Q: What does RPBE give for rock-salt TiC?
A: The unit cell volume is 82.98 Å³ and the number of atoms in the cell is 8.

Q: What does r2SCAN+rVV10 give for phi-AgIn2 [I4/mcm]?
A: The unit cell volume (12 atoms) is 263.3 Å³.

Q: What does HSE06 give for CaHf2O3F4 [R-3m]?
A: The cell volume V (hexagonal axes, Z = 3) is 370.5 Å³ and the volume per atom is 12.35 Å³.

Q: What does r2SCAN+rVV10 give for PbSn3 [P-4m2]?
A: The volume of the conventional unit cell is 145.4 Å³ and the number of formula units Z is 1.